CoTiZr in P21/m / DFT (r2SCAN) / average Bader charge of Zr: 1.15 e / average Bader charge of Ti: 0.71 e / average Bader charge of Co: -1.86 e
NaYTl2Cl6 in R-3, (11-20) surface, 15.0 Å film / hybrid DFT (HSE06) / surface ionization potential (IP): 7.58 eV
olivine FeMnSiO4 / r²SCAN+U / one-dimensional rms displacement of Mn atoms at 0 K: 0.046 Å / one-dimensional rms displacement of Fe atoms at 0 K: 0.043 Å / one-dimensional rms displacement of Si atoms at 0 K: 0.041 Å / one-dimensional rms displacement of O atoms at 0 K: 0.056 Å
Zn2IrBa8 in C2/m / r²SCAN+rVV10 / C11: 20.6 GPa / C12: 7.4 GPa / C13: 7.3 GPa / C22: 18.0 GPa / C23: 5.1 GPa / C33: 22.4 GPa
OsTmB4 in Pbam / DFT (r2SCAN) / unscreened Drude plasma frequency ħω_p: 3.00 eV / smallest principal value of unscreened ħω_p: 2.71 eV / position of the lowest plasmon resonance: 22.11 eV / solar-weighted absorptance of an optically thick sample: 55 % / visible light transmission (VLT) through a 10 nm film: 35 % / hyperbolic spectral bandwidth Δ(ħω): 0.00 eV
PbGeSi in P-1 / MACE-MPA-0 (machine-learned potential) / highest Gamma-point phonon wavenumber of the calculated cell: 343.1 cm⁻¹
C10H24CoN2O16S2 in P-1 / r²SCAN+U+rVV10 / per-atom electron population of the occupied C(2p) states: 2.6 / C 2p-band center vs. VBM (occupied states): -5.25 eV / per-atom electron population of the occupied O(2p) states: 4.9 / O 2p-band center vs. VBM (occupied states): -3.96 eV / per-atom electron population of the occupied S(3p) states: 1.3 / S 3p-band center vs. VBM (occupied states): -6.89 eV
AlGaS3 in Cmc21, -2.25% biaxial strain in the (010) plane, other dimensions held / r²SCAN+D3(BJ) / ΔE vs. the undeformed cell: 13.67 meV/atom / mean in-plane stress σ_∥ (positive = tensile): -5.105 GPa
ScRhIr2B2 in Cmmm / DFT (r2SCAN) / Sc-3d N(E_F) per eV per Sc atom: 0.40 / Rh-4d N(E_F) per eV per Rh atom: 0.39 / Ir-5d N(E_F) per eV per Ir atom: 0.13 / B-2p N(E_F) per eV per B atom: 0.10
ZnCdS2 in Pmc21, vacant Cd site (VCd), in the growth that favours it most / r²SCAN with HSE06 band edges (remark: further charges may be stable) / midgap formation energy: 1.74 eV
CsNO2 in P3121, F on O's site / DD-RSH-CAM / (0/+) donor level above the valence band: 2.35 eV / (0/+) donor level below the conduction band: 5.35 eV
Sc2VO8As(101) slab in I-4m2, outermost layer Sc, subsurface 2 O, O and VO, from the bulk band edges / hybrid DFT (HSE06) / surface ionization potential (IP): 7.53 eV
Ir4Sc5La in P4/mmm / DFT (r2SCAN) / ΔH_f: -0.90 eV per atom
CaGa2Se2S2 in Cccm, holes / r²SCAN with spin–orbit coupling / S (300 K, doping 1e+18 cm⁻³): 536 μV/K / S (300 K, doping 1e+19 cm⁻³): 340 μV/K / S (300 K, doping 1e+20 cm⁻³): 159 μV/K / S (300 K, doping 1e+21 cm⁻³): 45 μV/K
Zn11RuZr in C2/m / DFT (r2SCAN) / reflectance at 450 nm: 52 % / reflectance at 550 nm: 55 % / reflectance at 633 nm: 57 % / reflectance at 650 nm: 57 %
Nb2P4O15 in P-1 / DFT (r2SCAN) / electron effective mass at 19° from the c axis: 3.6 mₑ / electron effective mass at 19° from the a axis: 9.7 mₑ / conduction-band effective mass 6° off the ac-plane normal: 34 mₑ